First-principles data

Compound & Space group & Method & Result \\
\hline
Sr$_{2}$CuAu$_{2}$ & C2/m, #12 & DFT (r2SCAN) & states at Fermi level with spin-orbit coupling 0.47 per eV per atom \\
Zr$_{5}$Ge$_{2}$Bi$_{2}$ & Cmce, #64 & DFT (r2SCAN) & states at Fermi level with spin-orbit coupling 0.62 per eV per atom \\
RhAuSb$_{6}$ & C2/m, #12 & r2SCAN+rVV10 & states at Fermi level with spin-orbit coupling 0.50 per eV per atom \\
Rb$_{4}$Pa$_{3}$PuSe$_{8}$ & R$\bar{3}$m, #166 & r2SCAN+rVV10 & states at Fermi level with spin-orbit coupling 0.50 per eV per atom \\
KCuMnTe$_{3}$ & P2$_{1}$/m, #11 & r2SCAN+rVV10 & states at Fermi level with spin-orbit coupling 0.46 per eV per atom \\
Fe$_{2}$Ni$_{5}$Ir & Pbam, #55 & DFT (r2SCAN) & states at Fermi level with spin-orbit coupling 0.46 per eV per atom; cohesive energy with spin-orbit coupling 4.93 eV/atom \\
Hf$_{6}$Ni$_{7}$Ga$_{16}$ & Fm$\bar{3}$m, #225 & DFT (r2SCAN) & states at Fermi level with spin-orbit coupling 0.30 per eV per atom \\
BaMn$_{4}$Sb$_{12}$ & Im$\bar{3}$, #204 & r2SCAN+rVV10 & states at Fermi level with spin-orbit coupling 0.49 per eV per atom \\
YPd3Au9 & C2/m & DFT (r2SCAN) & states at Fermi level with spin-orbit coupling 0.31 per eV per atom \\
Ca$_{3}$PtZn$_{8}$ & R$\bar{3}$m, #166 & DFT (r2SCAN) & states at Fermi level with spin-orbit coupling 0.41 per eV per atom; cohesive energy with spin-orbit coupling 2.35 eV/atom \\
Ta$_{2}$MoSi$_{6}$ & C222, #21 & DFT (r2SCAN) & states at Fermi level with spin-orbit coupling 0.26 per eV per atom \\
V14WFe & Cmmm & DFT (r2SCAN) & states at Fermi level with spin-orbit coupling 1.24 per eV per atom; cohesive energy with spin-orbit coupling 4.84 eV/atom \\
Rb3Ag2HgCl9 & P-3m1 & r2SCAN+rVV10 & states at Fermi level with spin-orbit coupling 0.21 per eV per atom \\
La6RuTe5 & C2/m & r2SCAN+rVV10 & states at Fermi level with spin-orbit coupling 0.47 per eV per atom \\
TiNb$_{3}$Ir$_{4}$ & P4/mmm, #123 & DFT (r2SCAN) & states at Fermi level with spin-orbit coupling 0.67 per eV per atom; cohesive energy with spin-orbit coupling 6.84 eV/atom \\
BaPt$_{2}$Zn$_{4}$ & P4$_{2}$/mnm, #136 & DFT (r2SCAN) & states at Fermi level with spin-orbit coupling 0.26 per eV per atom \\
MnIr3 & I4/mmm & DFT (r2SCAN) & states at Fermi level with spin-orbit coupling 0.82 per eV per atom; cohesive energy with spin-orbit coupling 5.84 eV/atom \\
Ni$_{2}$PdPt & Cmmm, #65 & DFT (r2SCAN) & states at Fermi level with spin-orbit coupling 0.94 per eV per atom \\
Hf2CrNi9 & P4/mmm & DFT (r2SCAN) & states at Fermi level with spin-orbit coupling 0.59 per eV per atom; cohesive energy with spin-orbit coupling 5.01 eV/atom \\
Ti$_{4}$ZnC$_{2}$Bi & P$\bar{6}$m2, #187 & DFT (r2SCAN) & states at Fermi level with spin-orbit coupling 0.53 per eV per atom \\
Li3MnNp3Se8 & R-3m & DFT (r2SCAN) & states at Fermi level with spin-orbit coupling 0.46 per eV per atom \\
UPSe & P4/nmm, #129 & DFT (r2SCAN) & states at Fermi level with spin-orbit coupling 0.60 per eV per atom \\
Hf$_{2}$ZrAs$_{2}$ & P4/mbm, #127 & DFT (r2SCAN) & states at Fermi level with spin-orbit coupling 0.45 per eV per atom \\
Mn$_{2}$IrSi & F$\bar{4}$3m, #216 & DFT (r2SCAN) & states at Fermi level with spin-orbit coupling 0.59 per eV per atom; cohesive energy with spin-orbit coupling 4.79 eV/atom \\
BaPdAu$_{2}$In$_{4}$ & R$\bar{3}$m, #166 & DFT (r2SCAN) & states at Fermi level with spin-orbit coupling 0.46 per eV per atom \\
La$_{2}$Au$_{3}$Al$_{4}$Si & P$\bar{4}$m2, #115 & DFT (r2SCAN) & states at Fermi level with spin-orbit coupling 0.37 per eV per atom \\
Pt$_{9}$In$_{2}$Al & P4/mmm, #123 & DFT (r2SCAN) & states at Fermi level with spin-orbit coupling 0.66 per eV per atom \\
PuPd$_{6}$Au & P4/mmm, #123 & DFT (r2SCAN) & states at Fermi level with spin-orbit coupling 0.65 per eV per atom \\
Ti$_{5}$Pt & Cmmm, #65 & DFT (r2SCAN) & states at Fermi level with spin-orbit coupling 0.72 per eV per atom; cohesive energy with spin-orbit coupling 5.11 eV/atom \\
La2ZrPt3Ge4 & P-4m2 & DFT (r2SCAN) & states at Fermi level with spin-orbit coupling 0.41 per eV per atom \\